r2SCAN+rVV10 gives C15H18N2O2S [P-1] a main component V_zz of the EFG tensor at S of 21.0 ×10²¹ V/m², a η of the EFG at S of 0.56, a magnitude of the S quadrupole coupling constant of 35.2 MHz and a max. NQR freq. (S) of 18.5 MHz.